* triclinic Ni3Ru3WMo2Nb3 (P-1): DFT (PBEsol) cell volume 168.6 Å³, number of atoms in the cell 12
* tetragonal sodium iridium silicide (Na3Ir4Si4) (I4/mmm): r2SCAN meta-GGA volume of the conventional unit cell 388.3 Å³, number of formula units Z 2